{"formula": "orthorhombic CFe2V", "sg": "Pna21, no. 33", "xc": "PBEsol", "remark": "another spin order may be lower", "total magnetization per formula unit [Bohr magnetons]": 1.10}
{"formula": "orthorhombic B4O7Sn", "sg": "Pmn21, no. 31", "xc": "r2SCAN", "total spin moment [μB/formula unit]": 0.00}
{"formula": "orthorhombic B2FePt3", "sg": "Fmm2, no. 42", "xc": "PBE", "remark": "another spin order may be lower", "magnetic moment [μB/formula unit]": 2.60}
{"formula": "tetragonal HgPr4Se3", "sg": "I4/mmm, no. 139", "xc": "r2SCAN+rVV10", "remark": "4f moments left out", "total magnetic moment [μB/formula unit]": 0.00}
{"formula": "monoclinic F6H6O2P4", "sg": "C2, no. 5", "xc": "r2SCAN+rVV10", "net moment per formula unit [μB]": 0.00}
{"formula": "trigonal Bi2Pb2STe4", "sg": "P-3m1, no. 164", "xc": "HSE06+D3", "magnetic moment [μB per formula unit]": 0.00}
{"formula": "rhombohedral B2CTh", "sg": "R-3m, no. 166", "xc": "r2SCAN", "magnetic moment [μB per formula unit]": 0.00}
{"formula": "orthorhombic FeGaO4Sr", "sg": "Pnma, no. 62", "xc": "PBE+U", "total spin moment [μB/formula unit]": 0.00}
{"formula": "tetragonal Ag2Cl6Zr", "sg": "P42/mnm, no. 136", "xc": "r2SCAN+rVV10", "total magnetic moment [μB per formula unit]": 0.00}
{"formula": "cubic Au3Pa", "sg": "Fm-3m, no. 225", "xc": "r2SCAN", "magnetic moment [μB per formula unit]": 0.77}
{"formula": "cubic ErLaMg2", "sg": "Fm-3m, no. 225", "xc": "LDA", "remark": "another spin order may be lower", "magnetic moment [μB/formula unit]": 2.38}
{"formula": "orthorhombic BiCoO2S", "sg": "Pmm2, no. 25", "xc": "PBEsol", "magnetic moment per formula unit [μB]": 0.00}
{"formula": "tetragonal O4SnV", "sg": "I41md, no. 109", "xc": "r2SCAN", "remark": "other calculations of this phase find no net moment", "total magnetization per formula unit [Bohr magnetons]": 1.00}
{"formula": "orthorhombic Co6Ni5Pt", "sg": "Immm, no. 71", "xc": "r2SCAN", "total magnetic moment [μB/formula unit]": 15.28}
{"formula": "monoclinic BiMnO3", "sg": "C2/c, no. 15", "xc": "SCAN", "net magnetic moment [μB/formula unit]": 4.0}
{"formula": "monoclinic S4W", "sg": "C2, no. 5", "xc": "r2SCAN+D4", "net magnetic moment [μB/formula unit]": 0.00}
{"formula": "tetragonal FeLa2O6Ti", "sg": "P4/mmm, no. 123", "xc": "LDA", "remark": "doubtful; another spin order may be lower", "total magnetic moment [μB per formula unit]": 0.82}
{"formula": "Ti2RuSi", "sg": "Cmc21", "xc": "r2SCAN", "total magnetic moment [μB per formula unit]": 0.00}
{"formula": "cubic double perovskite MnMoO6Sr2", "xc": "r2SCAN+U", "magnetic moment per formula unit [μB]": 0.00}
{"formula": "monoclinic CeP2S7Tl2", "sg": "P21/c, no. 14", "xc": "rev-vdW-DF2", "total magnetization per formula unit [Bohr magnetons]": 1.00}
{"formula": "monoclinic AlBaGaO4", "sg": "C2, no. 5", "xc": "r2SCAN", "total magnetic moment [μB per formula unit]": 0.00}
{"formula": "cubic MoOsTiW", "sg": "F-43m, no. 216", "xc": "r2SCAN", "total magnetic moment [μB per formula unit]": 0.00}
{"formula": "cubic CoEu4In", "sg": "F-43m, no. 216", "xc": "PBE+U", "remark": "another spin order may be lower", "magnetic moment [μB/formula unit]": 28.91}
{"formula": "trigonal Bi2In3", "sg": "P-3m1, no. 164", "xc": "r2SCAN+rVV10", "net moment per formula unit [μB]": 0.00}